Simulation summary

Co2PdSe4 (space group Fd-3m) was studied in r2SCAN meta-GGA, where its DOS(EF) equals 0.45 per eV per atom. tetragonal Sc3RuPt2 (space group P4/mmm) was studied in r2SCAN meta-GGA, where its DOS(EF) equals 0.33 per eV per atom. cubic MoCr4Ir (space group F-43m) was studied in r2SCAN meta-GGA, where its DOS(EF) equals 0.91 per eV per atom. Within r2SCAN meta-GGA, hexagonal YFe3Si2 (space group P6_3/mmc) is found to have a DOS(EF) of 0.45 per eV per atom. monoclinic Hf4N3 (space group C2/m) was studied in r2SCAN meta-GGA, where its DOS(EF) equals 0.38 per eV per atom. Within r2SCAN meta-GGA, tetragonal V6ReOs (space group P4/mmm) is found to have a DOS(EF) of 0.65 per eV per atom. Within r2SCAN meta-GGA, tetragonal Sc4RuPd3 (space group P4/mmm) is found to have a DOS(EF) of 0.46 per eV per atom. hexagonal YCo3Al2 (space group P6/mmm) was studied in r2SCAN meta-GGA, where its DOS(EF) equals 0.67 per eV per atom. orthorhombic Pd4Sn (space group Fdd2) was studied in r2SCAN meta-GGA, where its DOS(EF) equals 0.45 per eV per atom. Zr2CoRu (space group Fm-3m) was studied in r2SCAN meta-GGA, where its DOS(EF) equals 0.41 per eV per atom. CsCl-type ScAg was studied in r2SCAN meta-GGA, where its DOS(EF) equals 0.68 per eV per atom. Within r2SCAN meta-GGA, orthorhombic Hf2Zn3In3 (space group Pmmm) is found to have a DOS(EF) of 0.26 per eV per atom. cubic Ba2NpRuO6 (space group Fm-3m) was studied in r2SCAN+U, where its DOS(EF) equals 0.21 per eV per atom. Y3RuAl3Si2 (space group P-62m) was studied in r2SCAN meta-GGA, where its DOS(EF) equals 0.31 per eV per atom. monoclinic ordered Y3CTe1.5S0.5 (space group C2/m) was studied in r2SCAN meta-GGA, where its DOS(EF) equals 0.34 per eV per atom. Within r2SCAN meta-GGA, NaIrIn3 (space group Cmmm) is found to have a DOS(EF) of 0.37 per eV per atom. triclinic Pd13Ge2 (space group P-1) was studied in r2SCAN meta-GGA, where its DOS(EF) equals 0.65 per eV per atom. Within r2SCAN meta-GGA, Ca2Cu15Ga2 (space group R-3m) is found to have a DOS(EF) of 0.38 per eV per atom. Within r2SCAN+rVV10, monoclinic K2TlCeSe4 (space group P2/m) is found to have a DOS(EF) of 0.77 per eV per atom. Within r2SCAN meta-GGA, WCrIr2 (space group I4/mmm) is found to have a DOS(EF) of 0.61 per eV per atom. Within r2SCAN meta-GGA, hexagonal Sc4C2SbTe (space group P-6m2) is found to have a DOS(EF) of 0.30 per eV per atom. monoclinic ordered Sn3PSe1.5S0.5 (space group C2/m) was studied in r2SCAN+rVV10, where its DOS(EF) equals 0.36 per eV per atom. tetragonal CaRhGa3 (space group I4mm) was studied in r2SCAN meta-GGA, where its DOS(EF) equals 0.51 per eV per atom. tetragonal MgRhSi (space group P4/nmm) was studied in r2SCAN meta-GGA, where its DOS(EF) equals 0.41 per eV per atom. Within r2SCAN meta-GGA, monoclinic Hf2ZrNiPd3As4 (space group Pm) is found to have a DOS(EF) of 0.11 per eV per atom. Within r2SCAN meta-GGA, orthorhombic Ca2YPt (space group Amm2) is found to have a DOS(EF) of 0.64 per eV per atom. Within r2SCAN meta-GGA, hexagonal LaAu6Al4 (space group P-6m2) is found to have a DOS(EF) of 0.35 per eV per atom. Within r2SCAN meta-GGA, tetragonal Rh5Ge7 (space group I4mm) is found to have a DOS(EF) of 0.44 per eV per atom. Within r2SCAN meta-GGA, rhombohedral Sr7Ru6O21 (space group R3) is found to have a DOS(EF) of 0.076 per eV per atom. Within r2SCAN meta-GGA, Au2MnGe (space group Pmma) is found to have a DOS(EF) of 0.35 per eV per atom. tetragonal LaMn2Si2 (space group I4/mmm) was studied in r2SCAN meta-GGA, where its DOS(EF) equals 0.58 per eV per atom. monoclinic Bi3Se2S2 (space group C2/m) was studied in r2SCAN+rVV10, where its DOS(EF) equals 0.39 per eV per atom.